Calculated properties

1. MnRh₅Se₈ (space group F4̄3m): DFT-HSE06 calculated direct band gap 0.86 eV